Calculations on Mg2Rh5ZnP2 (magnesium rhodium zinc phosphide) (space group P4/mbm) with r2SCAN yield a ⟨V_Bader⟩(Mg) of 5.6 Å3, a ⟨V_Bader⟩(Rh) of 18.7 Å3, a ⟨V_Bader⟩(Zn) of 12.6 Å3 and a ⟨V_Bader⟩(P) of 13.0 Å3. Calculations on Na2Fe2OSe2 (space group I4/mmm) with r2SCAN yield a ⟨V_Bader⟩(Na) of 9.2 Å3, a ⟨V_Bader⟩(Fe) of 10.9 Å3, a ⟨V_Bader⟩(O) of 12.2 Å3 and a ⟨V_Bader⟩(Se) of 34.8 Å3. Calculations on intermetallic Sc5BeAl4 (space group P4/mmm) with r2SCAN yield a ⟨V_Bader⟩(Sc) of 12.6 Å3, a ⟨V_Bader⟩(Be) of 18.9 Å3 and a ⟨V_Bader⟩(Al) of 26.0 Å3. Calculations on Zr4Co3Cu (space group Pmm2) with r2SCAN yield a ⟨V_Bader⟩(Zr) of 14.9 Å3, a ⟨V_Bader⟩(Co) of 18.5 Å3 and a ⟨V_Bader⟩(Cu) of 18.1 Å3. Calculations on Ti3TaTe8 (space group R-3m) with r2SCAN+rVV10 yield a ⟨V_Bader⟩(Ti) of 10.9 Å3, a ⟨V_Bader⟩(Ta) of 15.8 Å3 and a ⟨V_Bader⟩(Te) of 36.1 Å3. Calculations on Sr3Zn2Sb4 (strontium zinc antimonide) (space group C2/m) with r2SCAN+rVV10 yield a ⟨V_Bader⟩(Sr) of 20.4 Å3, a ⟨V_Bader⟩(Zn) of 18.4 Å3 and a ⟨V_Bader⟩(Sb) of 42.1 Å3. With r2SCAN+rVV10, we obtain for C12H12Fe2O8S2 (space group P-1) a ⟨V_Bader⟩(Fe) of 9.6 Å3, a ⟨V_Bader⟩(H) of 6.7 Å3, a ⟨V_Bader⟩(C) of 9.0 Å3, a ⟨V_Bader⟩(O) of 18.0 Å3 and a ⟨V_Bader⟩(S) of 22.1 Å3. With r2SCAN, we obtain for Ir6InB5 (iridium indium boride) (space group C2/m) a ⟨V_Bader⟩(Ir) of 17.0 Å3, a ⟨V_Bader⟩(In) of 15.6 Å3 and a ⟨V_Bader⟩(B) of 6.8 Å3. With r2SCAN, we obtain for intermetallic Mg2NbIr (space group F-43m) a ⟨V_Bader⟩(Mg) of 5.5 Å3, a ⟨V_Bader⟩(Nb) of 18.2 Å3 and a ⟨V_Bader⟩(Ir) of 36.1 Å3. Calculations on intermetallic HfCu2Zn3 (space group P6/mmm) with r2SCAN yield a ⟨V_Bader⟩(Hf) of 15.9 Å3, a ⟨V_Bader⟩(Cu) of 14.0 Å3 and a ⟨V_Bader⟩(Zn) of 14.0 Å3. With r2SCAN+rVV10, we obtain for LiAlBr4 (lithium aluminum bromide) (space group I-4) a ⟨V_Bader⟩(Li) of 3.9 Å3, a ⟨V_Bader⟩(Al) of 5.3 Å3 and a ⟨V_Bader⟩(Br) of 42.2 Å3. Calculations on La3Os2O10 (space group C2/m) with r2SCAN yield a ⟨V_Bader⟩(La) of 17.8 Å3, a ⟨V_Bader⟩(Os) of 9.9 Å3 and a ⟨V_Bader⟩(O) of 12.5 Å3.